Calculated properties

Task: estimate the DFT-r2SCAN result for Mn6Zn2CN [P4/mmm] (remark: the magnetic order is undecided).
Answer: magnetic moment per formula unit 5.83 μB

Q: What does B3LYP give for MoI2 [Cmce] (remark: it relaxed far from the starting structure)?
A: The total moment μ_tot is 0.00 μB per formula unit.

Q: What does vdW-DF-cx give for Na5CoSO2 [P4/mmm] (remark: other calculations of this phase find no net moment)?
A: The net moment per formula unit is 2.00 μB.

Task: estimate the DFT-r2SCAN result for TiNbPd8 [Pmm2].
Answer: net magnetic moment 0.00 μB per formula unit

Q: What does DFT-r2SCAN give for Sr4La2Mn6O13 [Fmmm] (remark: another spin order may be lower)?
A: The total spin moment is 10.0 μB/formula unit.

Q: What does HSEsol give for Ag2PdBr6 [R-3]?
A: The net moment m per formula unit is 0.00 Bohr magnetons.

Task: estimate the DFT-r2SCAN result for Ag2Zn2SiO5 [P2_1/c].
Answer: total moment μ_tot 0.00 μB per formula unit

Q: What does DFT-r2SCAN give for Zr2VZnN [P4/mmm]?
A: The magnetic moment is 0.00 μB/formula unit.

Task: estimate the DFT-r2SCAN result for Pd3FeZn2 [P4/mmm] (remark: other calculations of this phase find no net moment).
Answer: magnetic moment per formula unit 3.63 μB

Task: estimate the DFT-r2SCAN result for NaHoSn2Se4 [Pbam] (remark: 4f moments left out).
Answer: total spin moment 0.00 μB/formula unit

Q: What does r2SCAN+U+rVV10 give for CrMoF7 [P-1] (remark: the magnetic order is undecided)?
A: The net moment m per formula unit is 0.50 Bohr magnetons.

Task: estimate the DFT-PBEsol result for Mn3W [Fm-3m] (remark: doubtful; another spin order may be lower).
Answer: total moment μ_tot 2.94 μB per formula unit

Task: estimate the DFT-r2SCAN result for MgAlSiBAs4 [I-4].
Answer: total magnetic moment 0.00 μB per formula unit

Task: estimate the HSE06+D3 result for Mg(IO3)2 [P3].
Answer: magnetic moment 0.00 μB/formula unit

Task: estimate the DFT-PBE result for LuCo3 [R-3m].
Answer: net magnetic moment 3.70 μB per formula unit

Q: What does r2SCAN+rVV10 give for spinel MgSc2Se4 [Fd-3m]?
A: The magnetic moment is 0.00 μB/formula unit.